Computed values

r2SCAN+rVV10 gives amorphous SnO<sub>2</sub>-Ga<sub>2</sub>O<sub>3</sub>-MgO (molar ratio 60.8:17:22.2) (remark: a learned potential made the glass; this method failed its lab check; its conductivities tend to be low) a Allen-Feldman thermal conductivity at 300 K of 0.843 W/(m K) and a thermal diffusivity at 300 K of 0.333 mm²/s. DFT-HSE06 gives SrZn<sub>4</sub>O<sub>5</sub> (strontium zinc oxide) (P6<sub>3</sub>mc) a theoretical band gap of 2.35 eV. DFT-r2SCAN gives BaZrSi3O9 (P-6c2) (remark: signs depend on the cell's orientation) an ions' part of the Pockels coefficient (r22) of -1.21 pm/V. DFT-r2SCAN gives the (110) face of Hf<sub>3</sub>Zr<sub>6</sub>N (hafnium zirconium nitride) (Cmc2<sub>1</sub>) (8.3 Å thick film) a theoretical band gap of 0.00 eV. DFT-r2SCAN gives silver metaborate (AgBO<sub>2</sub>) (I-42d) a gap slope with pressure of 9.9 meV/GPa, a theoretical gap slope with log volume of -2.07 eV, a theoretical least direct gap slope with log volume of -2.34 eV and a hydrostatic bulk modulus of 209 GPa. DFT-r2SCAN gives Pb<sub>2</sub>Ga<sub>2</sub>S<sub>5</sub> (lead gallium sulfide) (Pbca) an energy above hull of 1 meV/atom, a cohesive energy of 3.68 eV/atom, a density of 5.59 g/cm³ and a formation energy with spin-orbit coupling of -0.726 eV/atom. In the lab, Pb2Ga2S5 (Pbca) shows a density of 5.85 g/cm³ (orthorhombic, calculated from lattice parameters, X-ray diffraction). DFT-HSE06 predicts that β-plumbic oxide has a theoretical band gap of 0.00 eV. As measured, it has an optical gap of 1.7 eV (β). r2SCAN+rVV10 shifted to the HSE06 gap gives C<sub>6</sub>H<sub>6</sub>ClNO<sub>2</sub> (P2<sub>1</sub>/m) a refractive index at 589 nm (along b) of 1.51, a refractive index at 589 nm (at 22° from a) of 1.84 and a refractive index at 589 nm (at 12° from c) of 1.92. DFT-r2SCAN predicts that VOs (Pm-3m) has a theoretical band gap of 0.00 eV. DFT-r2SCAN gives the (001) surface of Ba3CaSb2O9 (C2/c) (ending in half a plane of Ca over O, from the bulk band edges) a surface electron affinity of 0.04 eV. r2SCAN+rVV10 gives Ca<sub>2</sub>YGaTe<sub>5</sub> (calcium yttrium gallium telluride) (Cmc2<sub>1</sub>) an energy of formation of -1.38 eV/atom. DFT-r2SCAN gives TlPdTc<sub>2</sub>O<sub>8</sub> (thallium palladium technetium oxide) (P-1) a nearest neighbours (Tc–O) of 1.71 Å, a nearest neighbours (Pd–O) of 2.05 Å and a nearest neighbours (Tl–O) of 2.86 Å.